At the r²SCAN+U level, Ge2V2O7 [C2/c] shows a C_v(50 K) of 30 J/(mol K), a C_v(100 K) of 80 J/(mol K), a C_v(200 K) of 153 J/(mol K), a C_v(298 K) of 196 J/(mol K), a C_v(600 K) of 248 J/(mol K) and a C_v(1000 K) of 264 J/(mol K). At the r²SCAN, harmonic level, Sr4AuZn3 [P4/mmm] shows an entropy of lattice vibrations at 298 K at the r2SCAN level of 392.0 J/(mol K), a frequency of the top phonon branch at Γ at the r2SCAN level, ignoring LO-TO splitting of 126 cm⁻¹, a r2SCAN imaginary soft-mode frequency (most negative value, 0 if none) of 0 cm⁻¹, a frequency of the lowest-lying optic mode at the Brillouin-zone centre (r²SCAN, imaginary taken as negative) of 40 cm⁻¹, a ⟨ω_ph⟩ (r2SCAN) of 85 cm⁻¹ and a zero-point energy (ZPE) calculated with r2SCAN of 15.8 meV/atom. According to r²SCAN+U, GeVO4 [Cmmm] has a C_v(50 K) of 6.0 J/(mol K), a C_v(100 K) of 29.4 J/(mol K), a C_v(200 K) of 76.2 J/(mol K), a C_v(298 K) of 104.4 J/(mol K), a C_v(600 K) of 135.6 J/(mol K) and a C_v(1000 K) of 144.0 J/(mol K). According to PBEsol+DMFT, the (100) surface of Sr2Ti2As2OF2 [I4/mmm] (4.0 Å film) has a Sommerfeld coefficient γ of 23.256 mJ/(mol K²). At the PBEsol+DMFT level, Pd4Ag3Al [I4/mmm] shows a Sommerfeld coefficient γ of 4.248 mJ/(mol K²). According to PBEsol+DMFT, HfZrFe7 [Cm] has a Sommerfeld coefficient γ of 132.48 mJ/(mol K²). According to r2SCAN, Zr2IrGe [P2_1/m] has an E above hull of 23 meV/atom, a crystal binding energy relative to isolated atoms of 6.52 eV/atom, an electronic DOS g(E_F) of 0.82 per eV per atom, a bare electronic specific heat coefficient γ of 7.72 mJ/(mol K²), a volumetric mass density of 9.67 g/cm^3 and a formation energy per atom including spin-orbit coupling of -0.928 eV/atom. According to PBEsol+DMFT, Ta2Ti [P63/mmc] has a Sommerfeld coefficient γ of 10.752 mJ/(mol K²). According to a learned potential, harmonic, on a structure that the potential relaxed and DFT didn't, SrPdIn4 [Cmcm] has an upper edge divided by lower edge of the lowest-frequency gap in the phonon spectrum computed with a machine-learning force field (1 without a gap) of 1, a zero-point energy from a machine-learned potential of 19.4 meV/atom and a vibrational entropy at 298 K by a learned potential of 267.6 J/(mol K). At the r2SCAN level, RuO(SO4) [C2/c] shows an entropy of lattice vibrations at 100 K of 26.6 J/(mol K), an entropy of lattice vibrations at 200 K of 70.0 J/(mol K), an entropy of lattice vibrations at 298 K of 109.2 J/(mol K), an entropy of lattice vibrations at 600 K of 202.3 J/(mol K) and an entropy of lattice vibrations at 1000 K of 282.8 J/(mol K). According to PBEsol+DMFT, Cr2RuIr5 [I4/mmm] has a Sommerfeld coefficient γ of 42.200 mJ/(mol K²). According to r2SCAN, La2PdO4 [P4/ncc] has an entropy of lattice vibrations at 50 K of 16.8 J/(mol K), an entropy of lattice vibrations at 100 K of 51.8 J/(mol K), an entropy of lattice vibrations at 200 K of 119.7 J/(mol K), an entropy of lattice vibrations at 298 K of 173.6 J/(mol K), an entropy of lattice vibrations at 600 K of 284.2 J/(mol K) and an entropy of lattice vibrations at 1000 K of 371.0 J/(mol K). According to r²SCAN+rVV10, BaCaCuSb2 [Cmc21] has an E above hull of 87 meV/atom, a crystal binding energy relative to isolated atoms of 3.71 eV/atom, an electronic DOS g(E_F) of 0.54 per eV per atom, a bare electronic specific heat coefficient γ of 6.30 mJ/(mol K²), a volumetric mass density of 5.37 g/cm^3 and a formation energy per atom including spin-orbit coupling of -0.881 eV/atom. According to PET-MAD, harmonic, at constant volume, on a structure that the potential relaxed and DFT didn't, ZrAsF [P4/nmm] has a constant-volume heat capacity C_V at 298 K (MLIP, harmonic approximation) of 68.7 J/(mol K). According to r2SCAN, Sr2CaGa2 [R-3m] has an E above hull of 55 meV/atom, a crystal binding energy relative to isolated atoms of 2.65 eV/atom, an electronic DOS g(E_F) of 0.49 per eV per atom, a bare electronic specific heat coefficient γ of 5.75 mJ/(mol K²) and a volumetric mass density of 3.86 g/cm^3. According to PBEsol+DMFT, Co2Al2Si [C2/m] has a Sommerfeld coefficient γ of 8.960 mJ/(mol K²). According to PBEsol+DMFT, a Sr2NbO4(1 0 0) slab [I4/mmm] (film 6.0 angstroms in thickness) has a Sommerfeld coefficient γ of 13.986 mJ/(mol K²). At the r2SCAN level, Mg2Pd2CuZn5 [P4/mbm] shows an E above hull of 107 meV/atom, a crystal binding energy relative to isolated atoms of 2.57 eV/atom, an electronic DOS g(E_F) of 0.30 per eV per atom, a bare electronic specific heat coefficient γ of 7.2 mJ/(mol K²) and a volumetric mass density of 6.95 g/cm^3. According to r2SCAN, ZrPtCu [I4mm] has an E above hull of 73 meV/atom, a crystal binding energy relative to isolated atoms of 5.84 eV/atom, an electronic DOS g(E_F) of 0.38 per eV per atom, a bare electronic specific heat coefficient γ of 2.67 mJ/(mol K²), a volumetric mass density of 11.75 g/cm^3 and a formation energy per atom including spin-orbit coupling of -0.732 eV/atom. At the PBEsol+DMFT level, V2WSi6 [C222] shows a Sommerfeld coefficient γ of 12.456 mJ/(mol K²). According to r2SCAN, Y8Ge5As [I-4] has an E above hull of 27 meV/atom, a crystal binding energy relative to isolated atoms of 5.03 eV/atom, an electronic DOS g(E_F) of 0.73 per eV per atom, a bare electronic specific heat coefficient γ of 24.1 mJ/(mol K²) and a volumetric mass density of 5.56 g/cm^3. According to a learned potential, harmonic, at constant volume, without any electrons' part, on a structure that the potential relaxed and DFT didn't, ferric titanate (Fe2TiO5) [C2/c] has a constant-volume heat capacity C_V at 298 K (MLIP, harmonic approximation) of 150.4 J/(mol K). When Fe2TiO5 (pseudobrookite, Cmcm) is measured, the heat capacity is 164.3 J/(mol K) (298 K). According to PBEsol+DMFT, the (001) surface of TaV2Ge6 [C222] (19.8 Å film) has a Sommerfeld coefficient γ of 33.912 mJ/(mol K²). At the r2SCAN level, GdNiC2 [Amm2] shows an E above hull of 0.0 meV/atom, a crystal binding energy relative to isolated atoms of 6.36 eV/atom, an electronic DOS g(E_F) of 0.25 per eV per atom, a bare electronic specific heat coefficient γ of 2.36 mJ/(mol K²) and a volumetric mass density of 8.01 g/cm^3. At the r2SCAN level, Sc2ZrOs3Si3 [Amm2] shows an E above hull of 6 meV/atom, a crystal binding energy relative to isolated atoms of 6.68 eV/atom, an electronic DOS g(E_F) of 0.24 per eV per atom, a bare electronic specific heat coefficient γ of 5.22 mJ/(mol K²), a volumetric mass density of 9.93 g/cm^3 and a formation energy per atom including spin-orbit coupling of -0.873 eV/atom. At the r²SCAN+rVV10 level, Ag2PbPdBr8 [P2/m] shows an E above hull of 55 meV/atom, a crystal binding energy relative to isolated atoms of 2.64 eV/atom, an electronic DOS g(E_F) of 0.32 per eV per atom, a bare electronic specific heat coefficient γ of 9.1 mJ/(mol K²), a volumetric mass density of 5.69 g/cm^3 and a formation energy per atom including spin-orbit coupling of -0.467 eV/atom. At the r²SCAN+rVV10 level, Ba2In2Sb3 [C2/m] shows an E above hull of 36 meV/atom, a crystal binding energy relative to isolated atoms of 3.40 eV/atom, an electronic DOS g(E_F) of 0.17 per eV per atom, a bare electronic specific heat coefficient γ of 2.87 mJ/(mol K²), a volumetric mass density of 5.81 g/cm^3 and a formation energy per atom including spin-orbit coupling of -0.809 eV/atom. According to r2SCAN, YCr6P4 [P-6m2] has an E above hull of 35 meV/atom, a crystal binding energy relative to isolated atoms of 4.14 eV/atom, an electronic DOS g(E_F) of 0.32 per eV per atom, a bare electronic specific heat coefficient γ of 8.4 mJ/(mol K²) and a volumetric mass density of 5.51 g/cm^3. At the PBEsol+DMFT level, Mn2Fe3Co3 [R-3m] shows a Sommerfeld coefficient γ of 49.408 mJ/(mol K²). According to r2SCAN, Ag2Au8Si [Imm2] has an E above hull of 37 meV/atom, a crystal binding energy relative to isolated atoms of 3.45 eV/atom, an electronic DOS g(E_F) of 0.20 per eV per atom, a bare electronic specific heat coefficient γ of 5.2 mJ/(mol K²), a volumetric mass density of 15.49 g/cm^3 and a formation energy per atom including spin-orbit coupling of -0.010 eV/atom. According to r2SCAN, doubly substituted CuSn (Cu → Au at 5 of 10 Cu sites, Sn → Zn at 1 of 10 Sn sites) has a volume change on formation from the elements of -0.902 %, a formation energy relative to the pure elements of -0.130 eV/atom and an E_hull (compound itself excluded from the hull) of 0.0033 eV/atom. According to r²SCAN, harmonic, Sc5Hf3N8 [R-3m] (element: N) has a first phonon band gap edge ratio from r2SCAN (upper/lower, 1 when there is no gap) of 1.18, a zero-point energy (ZPE) calculated with r2SCAN of 68.1 meV/atom, an entropy of lattice vibrations at 298 K at the r2SCAN level of 272 J/(mol K), an average vibrational frequency of N (r2SCAN) of 499 cm⁻¹, a mean force constant of N (r2SCAN) of 209 N/m and a one-dimensional root-mean-square displacement of nitrogen at 0 K from r2SCAN of 0.05 Å.